When the (100) surface of Heusler Pd2ZrAl in Fm-3m (ending in 2 Pd over ZrAl) is calculated with DFT (r2SCAN), the work function Φ is 4.50 eV. We ran DFT (r2SCAN) on tetragonal Y$_{2}$CoGa$_{4}$Ge$_{2}$ in I4/mmm and found that its magnitude of the Ge quadrupole coupling constant is 19.3 MHz and its max. NQR freq. (Ge) is 3.22 MHz.